Computed values

HfAu$_{4}$Zn$_{3}$ [P4/mmm] / r²SCAN / shear modulus: 25.5 GPa / Young's modulus: 72.0 GPa / Poisson ratio: 0.41 / density: 14.5 g/cm³ / hydrostatic bulk modulus: 136 GPa / universal anisotropy index: 4.2
Ho$_{2}$Cr$_{2}$C$_{3}$ [C2/m] / r²SCAN / shear modulus: 80 GPa / Young's modulus: 207 GPa
ScZrZn2 [P4/mmm] / r²SCAN / shear modulus: 48.9 GPa / Young's modulus: 125 GPa / Poisson ratio: 0.28 / density: 6.03 g/cm³ / hydrostatic bulk modulus: 96.0 GPa / universal anisotropy index: 1.8
BaPtGe$_{2}$ [Cmcm] / r²SCAN / shear modulus: 35 GPa / Young's modulus: 91 GPa
ReAu$_{2}$AlSi [P4/nmm] / r²SCAN / shear modulus: 75 GPa / Young's modulus: 199 GPa
NbCoGe [F$\bar{4}$3m] / r²SCAN / shear modulus: 108 GPa / Young's modulus: 274 GPa / Poisson ratio: 0.27 / density: 8.18 g/cm³ / hydrostatic bulk modulus: 195 GPa / universal anisotropy index: 0.00
α-zinc orthovanadate / r²SCAN / shear modulus: 52 GPa / Young's modulus: 138 GPa
CaNi(CO$_{3}$)$_{2}$ [R$\bar{3}$] / r²SCAN+U / shear modulus: 47 GPa / Young's modulus: 124 GPa
LiSi2B [P42/nmc] / r²SCAN / shear modulus: 92.7 GPa / Young's modulus: 216 GPa / Poisson ratio: 0.17 / density: 2.39 g/cm³ / hydrostatic bulk modulus: 109 GPa / universal anisotropy index: 0.11
LaCu$_{4}$Ti$_{2}$TaO$_{12}$ [P$\bar{1}$] / r²SCAN+U / shear modulus: 91.4 GPa / Young's modulus: 239 GPa
CuGa$_{4}$Al [I4/mcm] / r²SCAN / shear modulus: 34.4 GPa / Young's modulus: 90.5 GPa / Poisson ratio: 0.31 / density: 6.23 g/cm³ / hydrostatic bulk modulus: 80.5 GPa / universal anisotropy index: 0.34
Na$_{6}$Fe$_{2}$(CO$_{3}$)$_{4}$(SO$_{4}$) [Fddd] / r²SCAN+U / shear modulus: 30.7 GPa / Young's modulus: 79.1 GPa / Poisson ratio: 0.29 / density: 2.90 g/cm³ / hydrostatic bulk modulus: 61.9 GPa / universal anisotropy index: 0.02 [expt.: Na6Fe2(CO3)4(SO4) (ferrotychite, Fd-3): density = 2.79 g/cm³]
Y$_{5}$Si$_{4}$ [P2$_{1}$/c] / r²SCAN / shear modulus: 44.0 GPa / Young's modulus: 111 GPa / Poisson ratio: 0.26 / density: 4.37 g/cm³ / hydrostatic bulk modulus: 74.1 GPa / universal anisotropy index: 0.62 [expt.: Y5Si4 (phase not stated): density = 4.51 g/cm³ (X-ray)]
WCo$_{2}$Rh [Cmcm] / r²SCAN / shear modulus: 129 GPa / Young's modulus: 333 GPa / Poisson ratio: 0.29 / density: 13.4 g/cm³ / hydrostatic bulk modulus: 263 GPa / universal anisotropy index: 0.18
Ba2Mg2MnF10 [C2/m] / r²SCAN+U / shear modulus: 27.1 GPa / Young's modulus: 72.2 GPa / Poisson ratio: 0.33 / density: 4.57 g/cm³ / hydrostatic bulk modulus: 70.2 GPa / universal anisotropy index: 1.1
Sm$_{6}$Co$_{2}$Ga [Immm] / r²SCAN / shear modulus: 22.4 GPa / Young's modulus: 58.3 GPa / Poisson ratio: 0.30 / density: 7.78 g/cm³ / hydrostatic bulk modulus: 49.2 GPa / universal anisotropy index: 0.08
Sr$_{2}$LaSnO [P4/mmm] / r²SCAN+rVV10 / shear modulus: 39.5 GPa / Young's modulus: 97.1 GPa / Poisson ratio: 0.23 / density: 5.68 g/cm³ / hydrostatic bulk modulus: 59.3 GPa / universal anisotropy index: 0.01
Ge$_{4}$Te [Cmcm] / r²SCAN+rVV10 / shear modulus: 27 GPa / Young's modulus: 67 GPa
CoGe$_{2}$O$_{6}$ [P4$_{2}$/mnm] / r²SCAN+U / shear modulus: 137 GPa / Young's modulus: 348 GPa
Zn2MnS3 [Cc] / r²SCAN / shear modulus: 28.0 GPa / Young's modulus: 74.4 GPa / Poisson ratio: 0.33 / density: 3.86 g/cm³ / hydrostatic bulk modulus: 72.1 GPa / universal anisotropy index: 0.88
CoZr$_{4}$(AsO$_{4}$)$_{6}$ [Pc] / r²SCAN+U / shear modulus: 34 GPa / Young's modulus: 79 GPa
Hf$_{3}$NiPd$_{2}$GaAl$_{2}$ [Amm2] / r²SCAN / shear modulus: 76.7 GPa / Young's modulus: 198 GPa / Poisson ratio: 0.29 / density: 10.3 g/cm³ / hydrostatic bulk modulus: 157 GPa / universal anisotropy index: 0.55
Li$_{2}$Cu$_{3}$Ga [R$\bar{3}$m] / GGA-PBEsol / shear modulus: 41 GPa / Young's modulus: 106 GPa
CaMg$_{4}$ [Immm] / r²SCAN / shear modulus: 21.0 GPa / Young's modulus: 51.8 GPa / Poisson ratio: 0.23 / density: 1.73 g/cm³ / hydrostatic bulk modulus: 31.8 GPa / universal anisotropy index: 0.25
Ti$_{8}$Mo$_{2}$Rh [C2/m] / r²SCAN / shear modulus: 55 GPa / Young's modulus: 148 GPa
EuCu2 [Imma] / r²SCAN / shear modulus: 26.2 GPa / Young's modulus: 68.8 GPa / Poisson ratio: 0.31 / density: 8.10 g/cm³ / hydrostatic bulk modulus: 59.5 GPa / universal anisotropy index: 0.29
V$_{6}$Mo$_{5}$Fe [Immm] / r²SCAN / shear modulus: 81.9 GPa / Young's modulus: 218 GPa / Poisson ratio: 0.33 / density: 8.33 g/cm³ / hydrostatic bulk modulus: 215 GPa / universal anisotropy index: 0.76
Er$_{3}$Cu$_{4}$Ge$_{4}$ [Immm] / r²SCAN / shear modulus: 76.8 GPa / Young's modulus: 187 GPa / Poisson ratio: 0.22 / density: 9.28 g/cm³ / hydrostatic bulk modulus: 111 GPa / universal anisotropy index: 0.09
Bi$_{4}$GeSe$_{7}$ [P$\bar{3}$m1] / r²SCAN+rVV10 / shear modulus: 22.5 GPa / Young's modulus: 56.0 GPa / Poisson ratio: 0.24 / density: 7.25 g/cm³ / hydrostatic bulk modulus: 33.3 GPa / universal anisotropy index: 1.4
Mo$_{3}$PtN [Pm$\bar{3}$m] / r²SCAN / shear modulus: 159 GPa / Young's modulus: 406 GPa / Poisson ratio: 0.28 / density: 12.2 g/cm³ / hydrostatic bulk modulus: 302 GPa / universal anisotropy index: 0.32
YZr$_{2}$ [Cmcm] / r²SCAN / shear modulus: 34.5 GPa / Young's modulus: 88.8 GPa / Poisson ratio: 0.29 / density: 5.73 g/cm³ / hydrostatic bulk modulus: 68.6 GPa / universal anisotropy index: 0.17
Ti$_{5}$Cd$_{2}$C$_{3}$ [R$\bar{3}$m] / GGA-PBEsol / shear modulus: 78 GPa / Young's modulus: 197 GPa